Simulation summary

KNaSr2Br6 [R3] by PET-OMAD-S (machine-learned potential) -> unit cell volume (hexagonal axes) 1064 Å³, number of atoms in the cell 30, volume per atom 35.48 Å³
orthorhombic CsMgSbTe$_{3}$ [Cmc2$_{1}$] by r2SCAN+rVV10 -> unit cell volume (Z = 4) 891.4 Å³
cubic antiperovskite K$_{3}$OCl by GGA-PBEsol -> unit cell volume (5 atoms) 133.0 Å³
tetragonal KNaZnTe$_{2}$ [I$\bar{4}$m2] by WC -> unit-cell volume (10 atoms) 306.2 Å³, volume per atom 30.62 Å³